DFT results

compound & symmetry & case & theory & remark & result \\
\hline
(110) Cr$_{2}$Ga surface & I4/mmm & - & DFT (r2SCAN) & - & surface energy 1.58 J/m² \\
BaMg$_{5}$Sb$_{4}$ & P$\bar{3}$m1 & - & r2SCAN+rVV10 and r2SCAN & - & electron polaron coupling constant α 0.794; binding energy of the electron polaron 18 meV; e⁻ polaron eff. mass 0.37 m_0; Fröhlich α (holes) 0.763; binding energy of the hole polaron 17 meV; polaron mass for holes 0.29 m_0 \\
Ag$_{2}$TeO$_{5}$ & Cc & - & DFT (r2SCAN) & - & upper limit of the phonon spectrum 761 cm⁻¹; highest longitudinal-optic mode frequency at the Brillouin zone centre 761 cm⁻¹; average phonon frequency ⟨ω⟩ 331 cm⁻¹; T$_{D}$ derived from the average phonon frequency 636 K; largest phonon band gap 53 cm⁻¹; ZPVE 61.6 meV per atom \\
Zr$_{2}$Pd$_{3}$Cu & P4mm & - & DFT (r2SCAN) & - & avg. Bader vol. (Zr) 13.2 Å^3; avg. Bader vol. (Pd) 19.6 Å^3; avg. Bader vol. (Cu) 15.2 Å^3 \\
MnFe$_{6}$Al$_{5}$ & Cmmm & - & DFT (r2SCAN) & - & modulus of rigidity 58.5 GPa; elastic modulus (E) 147 GPa; Poisson's ratio 0.25; density ρ 5.77 g/cc; incompressibility K 89.6 GPa; universal anisotropy index A^U 6.6 \\
CaCuGe & Pnma & - & DFT (r2SCAN) & - & Ca 3d partial density of states at the Fermi level per eV per Ca atom 0.22; Cu 3d partial density of states at the Fermi level per eV per Cu atom 0.11; Ge 4s partial density of states at the Fermi level per eV per Ge atom 0.018; Ge 4p partial density of states at the Fermi level per eV per Ge atom 0.42 \\
KBiSe$_{2}$ & R3m & neutral missing selenium atom (VSe) (site 1 of 2), supercell size: 28 atoms, reference: pure elements & DFT (PBEsol) & - & formation energy 2.04 eV \\
Cu$_{3}$In$_{2}$GaS$_{6}$ & C2 & - & hybrid DFT (HSE06) & - & theoretical E$_{g}$^dir 1.55 eV; density ρ 4.57 g/cc; ΔE vs. competing phases 4 meV per atom \\
MgCdS$_{2}$ & P3m1 & temperature: 300 & r2SCAN+rVV10 & - & largest principal value of the r2SCAN BTE lattice thermal conductivity tensor at 300 K 10.74 W m⁻¹ K⁻¹; average LTC at 300 K excluding isotope scattering, from r2SCAN Boltzmann transport calculations 8.38 W m⁻¹ K⁻¹; four-phonon contribution to the total scattering rate of heat-carrying phonons at 300 K (BTE, r2SCAN) 20.2 %; r2SCAN BTE mean free path Λ$_{50}$ at 50% thermal conductivity accumulation at 300 K 34.8 nm; BTE-calculated LTC along the a axis at 300 K using r2SCAN 10.74 W m⁻¹ K⁻¹; lattice thermal conductivity along the b axis at 300 K (BTE, r2SCAN) 10.74 W m⁻¹ K⁻¹ \\
CaAg$_{2}$SiSe$_{4}$ & I222 & - & MS-PBEl & doubtful: it includes the strain energy of another functional's geometry & formation enthalpy -0.66 eV per atom \\
SrRuO3 & C2/c & 99Ru Mössbauer spectrum & DFT (r2SCAN) & - & mean IS (vs. metallic Ru) -0.28 mm/s \\
Co$_{6}$GeB$_{2}$ & Immm & - & DFT (r2SCAN) & - & magnetisation μ$_{0M}$ 0.98 T; Fermi-level spin polarization -41 % \\
barium cyanamide (BaCN$_{2}$) & P3$_{1}$21 & - & r2SCAN shifted to the HSE06 gap & - & refractive index extrapolated to infinite wavelength 1.95; optical permittivity ε$_{opt}$ 3.79; refractive index at 589 nm 1.99; birefringence in the long-wavelength limit 0.048; birefringence at 589 nm 0.053; V-number 28 \\
UCrB4 & Pbam & - & DFT (r2SCAN) & - & stiffness matrix element C$_{11}$ 507 GPa; stiffness matrix element C$_{12}$ 51.3 GPa; stiffness matrix element C$_{13}$ 119 GPa; stiffness matrix element C$_{22}$ 501 GPa; stiffness matrix element C$_{23}$ 134 GPa; stiffness matrix element C$_{33}$ 391 GPa \\
(11$\bar{2}$0) Cd$_{4}$ZnSe$_{5}$ surface & R3m & 8.5 Å thin film & optPBE-vdW & doubtful: it includes the strain energy of another functional's geometry & surface energy 0.37 J/m² \\
Mg$_{3}$Cd$_{5}$SbN & P4mm & - & DFT (r2SCAN) & - & ħω_p (minimum over directions) 0.17 eV; maximum plasma frequency over all directions 5.28 eV; unscreened plasma frequency along a 5.28 eV; b-axis plasma frequency 5.28 eV; intraband plasma frequency for c-axis polarisation 0.17 eV; r.m.s. velocity on the Fermi surface 8.57 10⁵ m/s \\
Ba$_{3}$Al$_{2}$F$_{12}$ & Pnnm & titanium at the aluminum position (TiAl) & r2SCAN with HSE06 band edges & - & zero-phonon energy for electron capture at a centre of charge +1 4.72 eV; lattice relaxation energy for electron capture by the +1 charge state 1.59 eV; mean phonon energy E$_{ph}$ for capture of an electron by the +1 charge state 69 meV; S (Huang–Rhys, lower bound) for e⁻ capture at q = +1 23.0; classical electron capture barrier ΔE$_{b}$ (initial charge +1) 1.53 eV; PL band maximum ħω_max for radiative capture of a CBM electron in charge state +1 3.13 eV \\
SrFeTeO6 & P-31c & - & r2SCAN+U & - & magnetization M 0.44 μB/atom \\
Ti$_{3}$NbO$_{7}$N & Cm & - & DFT (r2SCAN) & - & magnetization M 0.00 μB/atom \\
lanthanum niobate (LaNbO$_{4}$) & Cmc2$_{1}$ & - & MACE-MPA-0+D3(BJ) (machine-learned potential) & - & formation enthalpy -3.27 eV per atom \\
LiPr$_{4}$CuO$_{8}$ & Cmmm & - & DFT (r2SCAN) & 4f levels left out & energy above hull (E$_{hull}$) 0.0 meV per atom; density ρ 7.15 g/cc \\
potassium lead chloride (KPb$_{2}$Cl$_{5}$) & P2$_{1}$/c & - & BEEF-vdW & - & formation enthalpy -1.55 eV per atom \\
VSb(PO$_{4}$)$_{2}$ & P2$_{1}$/m & T = 300 K & r2SCAN+U & - & frequency at 50% cumulative lattice thermal conductivity for 100 nm grains 67 cm⁻¹; frequency at 90% cumulative lattice thermal conductivity for 100 nm grains 260 cm⁻¹ \\
TlAlPAs & R3m & - & DFT (r2SCAN) & - & conduction-band effective mass 0.05 m_0 \\
InGa$_{2}$P$_{3}$ & P3m1 & cadmium at the gallium position (CdGa) (site 3 of 4), sublattice concentration 1/12 & DFT (r2SCAN) & doubtful & energy of substitution 1.38 eV \\
Sc$_{3}$Mg$_{2}$Ni$_{3}$ & P6$_{3}$/mcm & - & DFT (r2SCAN) & - & CIELAB lightness L* 79; redness (a*) 3; b* 2; colour coordinate C* (CIELAB) 3 \\
VRhPdCu & P4mm & - & DFT (r2SCAN) & - & unscreened plasma frequency 2.10 eV; root-mean-square Fermi velocity 2.92 ×10⁵ m/s; product of electrical resistivity ρ and carrier mean free path λ 40.9 ×10⁻¹⁶ Ω m²; minimum plasma energy ħω_p 2.09 eV; largest intraband plasma frequency 2.10 eV; resistivity × MFP along the best axis 37.8 ×10⁻¹⁶ Ω m² \\
AgLaOS(001) with a CaS(100) overlayer, lattice match 2 & - & - & r2SCAN+rVV10 & - & closest atomic contact across the interface 2.46 Å; interface dipole potential -0.384 eV \\
C$_{22}$H$_{12}$Br$_{2}$N$_{2}$O$_{2}$ & Pc & - & r2SCAN+rVV10 & - & energy above hull (E$_{hull}$) 396 meV per atom; cohesive energy 5.34 eV per atom; density ρ 1.88 g/cc \\
orthorhombic platinum silicide & - & molybdenum at the platinum position (MoPt), sublattice concentration 1/16 & hybrid DFT (HSE06) & doubtful: it includes the strain energy of another functional's geometry & energy of substitution 0.83 eV \\
KNiRhS$_{3}$ & P2$_{1}$/m & - & r2SCAN shifted to the HSE06 gap & - & refractive index extrapolated to infinite wavelength 2.87; optical permittivity ε$_{opt}$ 8.24; refractive index at 589 nm 3.77; birefringence in the long-wavelength limit 0.754; birefringence at 589 nm 1.694; direct optical absorption onset E$_{onset}$ at 1 μm⁻¹ 2.08 eV \\
C$_{6}$H$_{4}$N$_{10}$S$_{2}$Zn & C2/c & holes in the valence band & r2SCAN with spin–orbit coupling & The undoped crystal's own electrons and holes change the coefficient by 10 μV/K or more up to 10¹⁸ per cm³ at 900 K, and the second set's often at heavier doping and lower temperature too. Those values hang on the gap, and on giving electrons and holes the same relaxation time. r2SCAN usually makes a gap too narrow. HSE06 gives these bands a gap of 2.39 eV; The holes are so heavy that they may hop rather than move in bands, which the calculation assumes & thermoelectric power at 600 K and a carrier density of 1e+18 cm⁻³ 786 uV/K; thermoelectric power at 600 K and a carrier density of 1e+19 cm⁻³ 587 uV/K; thermoelectric power at 600 K and a carrier density of 1e+20 cm⁻³ 389 uV/K; thermoelectric power at 600 K and a carrier density of 1e+21 cm⁻³ 191 uV/K \\